Crystal & Space group & Case & Method & Remark & Result \\
\hline
CdZn2Te3 (cadmium zinc telluride) & Cc & - & r²SCAN and r²SCAN+rVV10 & signs depend on the cell's orientation & Pockels coefficient r13 2.44 pm/V; Pockels coefficient r51 2.42 pm/V; Pockels coefficient r53 -0.06 pm/V; Pockels coefficient r31 -0.03 pm/V \\
LaYCu2O2Te2 & P4mm & holes & HSE06 + spin-orbit coupling & - & highest power factor normalised by the relaxation time at room temperature with a Seebeck coefficient of magnitude no less than 100 microvolts per K 4.7 ×10¹⁰ W/(m K² s); highest power factor normalised by the relaxation time at 600 K with a Seebeck coefficient of magnitude no less than 100 microvolts per K 21 ×10¹⁰ W/(m K² s) \\
Mg2CrN3 (magnesium chromium nitride) & C2/c & in the Mg2WN3 lattice & r2SCAN meta-GGA & - & mean distance to the closest neighbouring atom 1.914 angstrom; mean Cr-site bond distance (CN = 5) 1.938 angstrom \\
Sc2MgO (scandium magnesium oxide) & P6_3/mmc & - & r²SCAN with the coupling to phonons & - & linear specific heat coefficient at the r2SCAN level 7.30 mJ/(mol K²) \\